Computed values

CsFeO6I [P312], at 5 GPa | mBJ | net magnetic moment μ 0.22 μB per atom
Y6MnSi2S14 [P3], (10-10) surface, ending in S over S and Y, from the bulk band edges | HSE06 | surface ionization potential 6.20 eV
monoclinic Ag<sub>2</sub>HgSiTe<sub>2</sub>Se<sub>2</sub> [C2, monoclinic], substitutional vanadium impurity at the Si site | r2SCAN+rVV10, against HSE06's band edges | donor ionisation energy (E<sub>C</sub> − E<sub>D</sub>) 0.70 eV | defect acceptor level above the valence band edge 0.74 eV | depth of the deepest CTL from the closest band edge 0.31 eV | defect luminescence band maximum 0.51 eV | classical barrier for nonradiative carrier capture 0.34 eV
fcc Rh(110) grown on orthorhombic AlInN<sub>2</sub>(100) [wurtzite (11-20)] | r2SCAN+rVV10 | shortest nearest-neighbor distance across the interface 1.89 angstrom | interface dipole barrier 0.473 eV
NiPd4AlAs [P4/mmm] | r2SCAN | real part of the dielectric function at 633 nm -11 | imaginary part of the relative permittivity at 633 nm 21
orthorhombic IrPtZn<sub>6</sub> [Fmmm, orthorhombic] | r2SCAN | average Bader volume per Ir atom 19.1 Å^3 | average Bader volume per Pt atom 19.1 Å^3 | average Bader volume per Zn atom 12.3 Å^3
Fm-3m YB12(100) on Pnma IrSi(011) | r2SCAN+rVV10 | interface separation energy 2.96 J m⁻² | shortest nearest-neighbor distance across the interface 2.04 angstrom | contact potential difference (CPD) 0.322 eV
tetragonal YNiP<sub>2</sub> [I-4m2, tetragonal] | SevenNet-0 (machine-learned potential) | lowest zone-center optical phonon frequency (negative if imaginary) 132.4 1/cm
monoclinic La<sub>4</sub>CoNi<sub>2</sub> [C2/m, monoclinic] | r2SCAN | DOS at E<sub>F</sub> 0.68 per eV per atom
rhombohedral Y<sub>3</sub>Ag<sub>4</sub>ScS<sub>8</sub> [R-3m, rhombohedral] | r2SCAN+rVV10 | pressure coefficient of the band gap dE_g/dP -29.5 meV/GPa | computed band gap volume deformation potential 2.18 eV | bulk modulus B 73.9 GPa
LaNi4P3 [P4/mmm] | r2SCAN | intensity reflection coefficient at 450 nm 38 % | intensity reflection coefficient at 550 nm 52 % | intensity reflection coefficient at 633 nm 56 % | intensity reflection coefficient at 650 nm 57 %
monoclinic Cu<sub>2</sub>CdSnTe<sub>3</sub>S [Cm, monoclinic], electrons | HSE06 + spin-orbit coupling | 300 K Seebeck coefficient when doped to 1e+18 carriers per cubic centimeter -336 μV/K | 300 K Seebeck coefficient when doped to 1e+19 carriers per cubic centimeter -155 μV/K | 300 K Seebeck coefficient when doped to 1e+20 carriers per cubic centimeter -46 μV/K
monoclinic HfSnS<sub>2</sub>Se<sub>2</sub> [Cm, monoclinic], -4.5% uniaxial strain along [001] | r2SCAN+D3(BJ) | lowest zone-center optical phonon frequency (negative if imaginary) 52.30 1/cm
Ge/In0.25Ga0.75As0.625P0.375 on Ge(110) | HSE06 + spin-orbit coupling (remark: this method failed a lab check: barrier for electrons) | conduction band offset of In<sub>0.25</sub>Ga<sub>0.75</sub>As<sub>0.625</sub>P<sub>0.375</sub> with respect to Ge 0.024 eV
triclinic CuC<sub>3</sub>NH<sub>4</sub>I [P-1, triclinic], I vacancy defect | HSE06 (remark: further charges may be stable) | E(+/-) - E<sub>VBM</sub> 1.89 eV | E<sub>CBM</sub> - E(+/-) 0.14 eV
orthorhombic AgTaP<sub>2</sub>O<sub>6</sub>(P<sub>2</sub>O<sub>7</sub>) [P2<sub>1</sub>2<sub>1</sub>2<sub>1</sub>, orthorhombic] | HSE06 | computed smallest direct band-gap energy E<sub>g</sub>,dir 3.69 eV | computed band gap in the presence of spin-orbit coupling 3.53 eV | computed spin-orbit-corrected direct band-gap energy 3.53 eV